Calculated properties

crystal & space group & method & result \\
\hline
Cu2Zn4Al & Cmmm & r2SCAN & unscreened intraband plasma energy 6.86 eV; smallest principal Drude plasma energy ħω_p 6.42 eV; energy of the lowest-lying plasmon 14.06 eV; −ε_1/ε_2 at 633 nm 0.59; solar absorptance α_s (opaque) 26 %; visible light transmittance of a 10 nm film 12 % \\
CaSc2Ga6 & Immm & r2SCAN & unscreened intraband plasma energy 2.19 eV; smallest principal Drude plasma energy ħω_p 1.71 eV; energy of the lowest-lying plasmon 13.96 eV; solar absorptance α_s (opaque) 48 %; visible light transmittance of a 10 nm film 15 %; bandwidth of hyperbolic dispersion 0.14 eV \\
LiPt & P-6m2 & r2SCAN & unscreened intraband plasma energy 7.03 eV; smallest principal Drude plasma energy ħω_p 3.46 eV; energy of the lowest-lying plasmon 10.75 eV; −ε_1/ε_2 at 633 nm 1.1; solar absorptance α_s (opaque) 37 % \\
C15 ZrV2 & - & r2SCAN & unscreened intraband plasma energy 3.38 eV; energy of the lowest-lying plasmon 9.67 eV; −ε_1/ε_2 at 633 nm 0.02; solar absorptance α_s (opaque) 37 %; visible light transmittance of a 10 nm film 15 %; mean imaginary part of the interband dielectric function from 800 to 2500 nm 43 \\
Rh3Cu5 & R-3m & r2SCAN & unscreened intraband plasma energy 5.32 eV; smallest principal Drude plasma energy ħω_p 4.90 eV; −ε_1/ε_2 at 633 nm 0.70; solar absorptance α_s (opaque) 27 %; visible light transmittance of a 10 nm film 20 %; bandwidth of hyperbolic dispersion 0.00 eV \\
ScGa5Al & P4/mmm & r2SCAN & unscreened intraband plasma energy 7.20 eV; smallest principal Drude plasma energy ħω_p 6.81 eV; energy of the lowest-lying plasmon 14.20 eV; −ε_1/ε_2 at 633 nm 0.89; solar absorptance α_s (opaque) 23 %; visible light transmittance of a 10 nm film 18 % \\
Mg6In5Sb & P2/m & r2SCAN & unscreened intraband plasma energy 7.30 eV; smallest principal Drude plasma energy ħω_p 6.83 eV; energy of the lowest-lying plasmon 11.93 eV; −ε_1/ε_2 at 633 nm 0.86; solar absorptance α_s (opaque) 18 %; visible light transmittance of a 10 nm film 15 % \\
ErRh3B2 & P6/mmm & r2SCAN & unscreened intraband plasma energy 4.96 eV; smallest principal Drude plasma energy ħω_p 2.87 eV; energy of the lowest-lying plasmon 12.99 eV; −ε_1/ε_2 at 633 nm 0.12; solar absorptance α_s (opaque) 40 %; visible light transmittance of a 10 nm film 29 % \\
ScCo3B & Pm-3m & r2SCAN & unscreened intraband plasma energy 2.05 eV; energy of the lowest-lying plasmon 16.33 eV; solar absorptance α_s (opaque) 46 %; visible light transmittance of a 10 nm film 20 %; mean imaginary part of the interband dielectric function from 800 to 2500 nm 29 \\
CaTi8S16 & P-3m1 & r2SCAN+rVV10 & unscreened intraband plasma energy 2.08 eV; smallest principal Drude plasma energy ħω_p 0.16 eV; energy of the lowest-lying plasmon 0.66 eV; optical transparency window width ΔE above the plasmon 0.11 eV; solar absorptance α_s (opaque) 66 %; visible light transmittance of a 10 nm film 42 % \\
La4Sb3O4 & Amm2 & r2SCAN & unscreened intraband plasma energy 2.73 eV; smallest principal Drude plasma energy ħω_p 0.31 eV; energy of the lowest-lying plasmon 1.41 eV; optical transparency window width ΔE above the plasmon 0.20 eV; solar absorptance α_s (opaque) 61 % \\
Ti3FeRh2 & Cmmm & r2SCAN & unscreened intraband plasma energy 4.45 eV; smallest principal Drude plasma energy ħω_p 3.88 eV; energy of the lowest-lying plasmon 12.31 eV; solar absorptance α_s (opaque) 43 %; visible light transmittance of a 10 nm film 22 %; bandwidth of hyperbolic dispersion 0.00 eV \\
La2Pt4Sn3Sb & P-4m2 & r2SCAN & unscreened intraband plasma energy 4.26 eV; smallest principal Drude plasma energy ħω_p 2.99 eV; energy of the lowest-lying plasmon 12.17 eV; −ε_1/ε_2 at 633 nm 0.23; solar absorptance α_s (opaque) 43 %; visible light transmittance of a 10 nm film 34 % \\
Ba3Cu2P4 & C2/m & r2SCAN & unscreened intraband plasma energy 2.74 eV; smallest principal Drude plasma energy ħω_p 1.11 eV; energy of the lowest-lying plasmon 11.95 eV; solar absorptance α_s (opaque) 60 %; visible light transmittance of a 10 nm film 42 %; bandwidth of hyperbolic dispersion 0.00 eV \\
TaNi6Zn & P4/mmm & r2SCAN & unscreened intraband plasma energy 2.79 eV; smallest principal Drude plasma energy ħω_p 2.36 eV; energy of the lowest-lying plasmon 12.74 eV; −ε_1/ε_2 at 633 nm 0.31; solar absorptance α_s (opaque) 36 %; visible light transmittance of a 10 nm film 15 % \\
LaRhPdSn & P-3m1 & r2SCAN & unscreened intraband plasma energy 4.56 eV; smallest principal Drude plasma energy ħω_p 3.07 eV; energy of the lowest-lying plasmon 11.87 eV; −ε_1/ε_2 at 633 nm 0.07; solar absorptance α_s (opaque) 43 %; visible light transmittance of a 10 nm film 35 % \\
Ca2PdPt2 & C2/c & r2SCAN & unscreened intraband plasma energy 3.19 eV; smallest principal Drude plasma energy ħω_p 2.59 eV; energy of the lowest-lying plasmon 7.94 eV; −ε_1/ε_2 at 633 nm 0.02; solar absorptance α_s (opaque) 47 %; visible light transmittance of a 10 nm film 31 % \\
CoPdP & P4/nmm & r2SCAN & unscreened intraband plasma energy 2.54 eV; solar absorptance α_s (opaque) 49 %; visible light transmittance of a 10 nm film 28 %; mean imaginary part of the interband dielectric function from 800 to 2500 nm 32 \\
CaMg2Ga10 & Fmmm & r2SCAN & unscreened intraband plasma energy 6.97 eV; smallest principal Drude plasma energy ħω_p 6.42 eV; energy of the lowest-lying plasmon 13.19 eV; −ε_1/ε_2 at 633 nm 0.91; solar absorptance α_s (opaque) 19 %; visible light transmittance of a 10 nm film 10 % \\
La4PSeS2 & P2/m & r2SCAN+rVV10 & unscreened intraband plasma energy 4.15 eV; smallest principal Drude plasma energy ħω_p 3.68 eV; energy of the lowest-lying plasmon 1.91 eV; optical transparency window width ΔE above the plasmon 0.00 eV; solar absorptance α_s (opaque) 48 %; visible light transmittance of a 10 nm film 81 % \\
WMnCo & Imma & r2SCAN & unscreened intraband plasma energy 3.46 eV; smallest principal Drude plasma energy ħω_p 3.38 eV; energy of the lowest-lying plasmon 22.18 eV; solar absorptance α_s (opaque) 38 %; visible light transmittance of a 10 nm film 14 %; bandwidth of hyperbolic dispersion 0.00 eV \\
Mn3P & I-4 & r2SCAN & unscreened intraband plasma energy 1.24 eV; smallest principal Drude plasma energy ħω_p 1.12 eV; solar absorptance α_s (opaque) 45 %; visible light transmittance of a 10 nm film 25 %; mean imaginary part of the interband dielectric function from 800 to 2500 nm 37 \\
Pu2RuPb & P4/mmm & r2SCAN & unscreened intraband plasma energy 2.28 eV; energy of the lowest-lying plasmon 12.31 eV; −ε_1/ε_2 at 633 nm 0.12; solar absorptance α_s (opaque) 39 %; visible light transmittance of a 10 nm film 22 %; mean imaginary part of the interband dielectric function from 800 to 2500 nm 56 \\
Ta2Co3Rh3 & Pmmm & r2SCAN & unscreened intraband plasma energy 4.01 eV; smallest principal Drude plasma energy ħω_p 3.29 eV; energy of the lowest-lying plasmon 15.54 eV; solar absorptance α_s (opaque) 41 %; visible light transmittance of a 10 nm film 9 %; bandwidth of hyperbolic dispersion 0.00 eV \\